In2Se5 in I4/m
functional: HSE06
calculated bandgap energy: 1.94 eV

LuYBi2 in C2/m
functional: r2SCAN+SOC
calculated bandgap energy: 0.00 eV

La2CoGa8 in P4/mmm, +2% uniaxial strain along [100]
functional: r2SCAN
calculated bandgap energy: 0.00 eV

ZnSiSe3 in R-3
functional: HSEsol
calculated bandgap energy: 1.55 eV

ZrZnAl2 in Cmmm
functional: r2SCAN+rVV10
calculated bandgap energy: 0.00 eV

Be4SiO3N2 in I-4m2
functional: r2SCAN
calculated bandgap energy: 5.03 eV

FePtCu2 in P4mm, on the lattice of FeNiCu2
functional: PBEsol
calculated bandgap energy: 0.00 eV

Ag2InGaSSe3 in P1
functional: HISS
calculated bandgap energy: 1.86 eV

Ba3HfZr2O9 in P-3m1
functional: HSE06
calculated bandgap energy: 4.85 eV

Zn4Si3GeO12 in P-1
functional: GLLB-SC
calculated bandgap energy: 5.55 eV

CsRbMgFeH6 in P3m1
functional: optB88-vdW
calculated bandgap energy: 1.44 eV

C11H6ClN4O3Re in P-1
functional: HSE06
calculated bandgap energy: 2.22 eV

Zr6CrIn2 in P-62m
functional: r2SCAN
calculated bandgap energy: 0.00 eV

Sc6S2OSe6 in Imm2, -3.6% biaxial strain in the (001) plane, other dimensions held
functional: HSE06
calculated bandgap energy: 3.24 eV

Ta2MoPd9 in P4/mmm
functional: PBEsol
calculated bandgap energy: 0.00 eV

TlCa2MnCl8 in P2/m
functional: HSE06
calculated bandgap energy: 0.72 eV